LBO (lithium triborate) (No. 33) was studied in r²SCAN+rVV10, where its density equals 2.51 g/cm^3, its ΔE vs. competing phases equals -5 meV per atom and its cohesive energy (E_coh) equals 6.48 eV atom⁻¹. Experiment gives it a density of 2.474 g/cm³ (single crystal).